[r²SCAN] tetragonal Gd4UN5 in I4/m: calculated electronic band gap = 0.00 eV
[r2SCAN+rVV10 with HSE06 band edges] CdS(0001)A (P6_3mc)/Sb2Te3(0001) (R-3m): valence band lineup (CdS measured from Sb2Te3) = -0.814 eV, conduction band lineup (CdS measured from Sb2Te3) = 1.17 eV
[PBEsol] tetragonal Nb2Mn in I4/mmm: lowest ω_opt(Γ) (< 0 if imaginary) = 173.6 cm^-1
[r²SCAN] Gd2B4O9 in P-1, (10-1) surface, ending in BO over O: filled surface-state position with respect to the VB maximum = 0.29 eV, E_CBM − E_SS (lowest unoccupied surface state) = 0.11 eV, isotropic surface stress f (tensile positive) = 1.7 N/m
[r²SCAN] cubic TiSi15C16 in I-43m: ΔH_f = -0.27 eV atom⁻¹
[r²SCAN] Ca2ZnWO6 in P21/c: total magnetic moment per atom = 0.00 μB/atom
[HISS] hexagonal Ba2AuCuP2 in P-6m2: V/N = 24.6 Å^3/atom
[BEEF-vdW] orthorhombic Sr4Zn3Si in Pmm2, neutral Zn vacancy (VZn) (site 3 of 3), 32-atom simulation cell: density of states within about 0.4 eV of the Fermi energy = 0.772 states/eV per atom